Calculated properties

* GaAs(110) with a MgBr2(0001) overlayer, fit 3: r2SCAN+rVV10 with HSE06 band edges valence-band offset (MgBr2 minus GaAs) -2.75 eV, conduction-band offset (MgBr2 minus GaAs) 1.41 eV
* MgS(100) with a Ba2HfS4(001) overlayer: r2SCAN+rVV10 with HSE06 band edges valence-band offset (Ba2HfS4 minus MgS) 0.173 eV, conduction-band offset (Ba2HfS4 minus MgS) -2.04 eV
* monoclinic BiVO4(010) with a SnO(001) overlayer: r2SCAN+rVV10 with HSE06 band edges valence-band offset (SnO minus BiVO4) 2.42 eV, conduction-band offset (SnO minus BiVO4) -0.480 eV
* BeS(110) with a MgCl2(0001) overlayer: r2SCAN+rVV10 with HSE06 band edges valence-band offset (MgCl2 minus BeS) -1.77 eV, conduction-band offset (MgCl2 minus BeS) 1.15 eV
* TaBO4(100) with a GaS(0001) overlayer: r2SCAN+rVV10 with HSE06 band edges valence-band offset (GaS minus TaBO4) 2.94 eV, conduction-band offset (GaS minus TaBO4) -0.08 eV
* SiGe(110) with an InGaP2(100) [zincblende (110)] overlayer: HSE06 (remark: not checked against measurements) valence-band offset (InGaP2 minus SiGe) -0.63 eV, conduction-band offset (InGaP2 minus SiGe) 0.14 eV
* GaP(100) with a SrSe(100) overlayer: r2SCAN+rVV10 with HSE06 band edges valence-band offset (SrSe minus GaP) -0.78 eV, conduction-band offset (SrSe minus GaP) -0.06 eV
* Bi2Ti4O11(100) with a GaP(100) overlayer: r2SCAN+rVV10 with HSE06 band edges valence-band offset (GaP minus Bi2Ti4O11) 2.81 eV, conduction-band offset (GaP minus Bi2Ti4O11) 1.47 eV